[r2SCAN meta-GGA] Ca2Pt4Zn3 (space group Cmce): reflectance at 450 nm = 54 %, reflectance at 550 nm = 57 %, reflectance at 633 nm = 59 %, reflectance at 650 nm = 60 %
[r2SCAN meta-GGA] Y3Sc2Al3 intermetallic (space group Immm, No. 71): reflectance at 450 nm = 54 %, reflectance at 550 nm = 58 %, reflectance at 633 nm = 56 %, reflectance at 650 nm = 55 %
[r2SCAN meta-GGA] Sc6Sb2Te3Se (space group C2/m, No. 12): reflectance at 450 nm = 32 %, reflectance at 550 nm = 32 %, reflectance at 633 nm = 31 %, reflectance at 650 nm = 32 %
[r2SCAN meta-GGA] yttrium nickel germanide YNi2Ge (space group P6_3/mmc, No. 194): reflectance at 450 nm = 41 %, reflectance at 550 nm = 46 %, reflectance at 633 nm = 47 %, reflectance at 650 nm = 48 %
[r2SCAN+rVV10] La6As2P3Se (space group C2/m, No. 12): reflectance at 450 nm = 30 %, reflectance at 550 nm = 30 %, reflectance at 633 nm = 32 %, reflectance at 650 nm = 32 %
[r2SCAN meta-GGA] VCoIrAl (space group F-43m): reflectance at 450 nm = 66 %, reflectance at 550 nm = 55 %, reflectance at 633 nm = 49 %, reflectance at 650 nm = 48 %
[r2SCAN meta-GGA] SrSn (space group Pnma): reflectance at 450 nm = 43 %, reflectance at 550 nm = 46 %, reflectance at 633 nm = 48 %, reflectance at 650 nm = 47 %
[r2SCAN meta-GGA] Y2Ni2Si (space group C2/c): reflectance at 450 nm = 49 %, reflectance at 550 nm = 49 %, reflectance at 633 nm = 55 %, reflectance at 650 nm = 56 %
[r2SCAN meta-GGA] ZnHf3N2 (space group P63/mmc): reflectance at 450 nm = 55 %, reflectance at 550 nm = 52 %, reflectance at 633 nm = 57 %, reflectance at 650 nm = 58 %
[r2SCAN meta-GGA] gold antimonide Au3Sb2 (space group Ibam, No. 72): reflectance at 450 nm = 64 %, reflectance at 550 nm = 69 %, reflectance at 633 nm = 70 %, reflectance at 650 nm = 70 %
[r2SCAN meta-GGA] Ta4Ir5Ga intermetallic (space group Pmmm, No. 47): reflectance at 450 nm = 53 %, reflectance at 550 nm = 51 %, reflectance at 633 nm = 48 %, reflectance at 650 nm = 46 %
[r2SCAN meta-GGA] SrZnGa intermetallic (space group C2/m, No. 12): reflectance at 450 nm = 51 %, reflectance at 550 nm = 58 %, reflectance at 633 nm = 55 %, reflectance at 650 nm = 55 %
[r2SCAN meta-GGA] yttrium cobalt ruthenium silicide Y2CoRuSi2 (space group P-4m2, No. 115): reflectance at 450 nm = 45 %, reflectance at 550 nm = 46 %, reflectance at 633 nm = 46 %, reflectance at 650 nm = 47 %
[r2SCAN meta-GGA] YZnAl3 intermetallic (space group I4mm, No. 107): reflectance at 450 nm = 58 %, reflectance at 550 nm = 59 %, reflectance at 633 nm = 59 %, reflectance at 650 nm = 59 %
[r2SCAN meta-GGA] NiRh3In4 intermetallic (space group I4/mmm, No. 139): reflectance at 450 nm = 42 %, reflectance at 550 nm = 46 %, reflectance at 633 nm = 50 %, reflectance at 650 nm = 51 %
[r2SCAN meta-GGA] Ta5Nb5Rh2 (space group C2/m): reflectance at 450 nm = 57 %, reflectance at 550 nm = 63 %, reflectance at 633 nm = 67 %, reflectance at 650 nm = 68 %